{"compound": "VTaO4", "space_group": "Cmmm", "method": "DFT (r2SCAN)", "remark": "other calculations of this phase find no net moment", "magnetic moment [μB/formula unit]": 2.00}
{"compound": "V3RhH", "space_group": "P4_2/mmc, no. 131", "method": "DFT (LDA)", "magnetic moment [μB/formula unit]": 0.00}
{"compound": "CaFeP2O7", "space_group": "P2_1/c, no. 14", "method": "r2SCAN+U", "magnetic moment [μB/formula unit]": 0.00}
{"compound": "Ti6MoAl3", "space_group": "P2_1/m, no. 11", "method": "DFT (r2SCAN)", "magnetic moment [μB/formula unit]": 0.00}